{"formula": "Y2UPu3N6", "sg": "C2/m", "xc": "r2SCAN", "magnetic moment [μB/atom]": 0.00}
{"formula": "Cs2MgGeTe4", "sg": "I-42m", "xc": "r²SCAN+rVV10", "magnetic moment [μB/atom]": 0.00}
{"formula": "Pd5Au2O8", "sg": "Fdd2", "xc": "r2SCAN", "magnetic moment [μB/atom]": 0.00}
{"formula": "RuTeS", "sg": "Pbca", "xc": "r2SCAN", "magnetic moment [μB/atom]": 0.00}
{"formula": "15R-zinc(II) sulfide", "xc": "HSE06+D3", "magnetic moment [μB/atom]": 0.00}
{"formula": "MoSe4", "sg": "P-1", "xc": "r²SCAN+rVV10", "magnetic moment [μB/atom]": 0.00}
{"formula": "Sr2InRuO6", "sg": "C2/m", "xc": "r2SCAN", "magnetic moment [μB/atom]": 0.00}
{"formula": "Ta4CrC4", "sg": "I4/m", "case": "lattice parameters set to Ta4NbC4 values", "xc": "r2SCAN", "magnetic moment [μB/atom]": 0.29}
{"formula": "beta-iron disilicide", "xc": "r2SCAN", "magnetic moment [μB/atom]": 0.00}
{"formula": "CeAu2Cd", "sg": "Fm-3m", "xc": "PBEsol", "remark": "doubtful", "magnetic moment [μB/atom]": 0.11}
{"formula": "PbYbF6", "sg": "C2/m", "xc": "r2SCAN", "magnetic moment [μB/atom]": 0.12}
{"formula": "CrFeRh6", "sg": "P4/mmm", "xc": "r2SCAN", "magnetic moment [μB/atom]": 0.28}
{"formula": "LaMn2In2B", "sg": "P4/mmm", "xc": "LDA", "magnetic moment [μB/atom]": 0.71}
{"formula": "AlTiSe3", "sg": "Cmc21", "xc": "r²SCAN+rVV10", "remark": "the magnetic order is undecided", "magnetic moment [μB/atom]": 0.20}
{"formula": "Ca5Ga2Al", "sg": "I4/mcm", "xc": "r2SCAN", "magnetic moment [μB/atom]": 0.01}
{"formula": "Ag6ScF12", "sg": "R-3", "xc": "r2SCAN", "remark": "the magnetic order is undecided", "magnetic moment [μB/atom]": 0.16}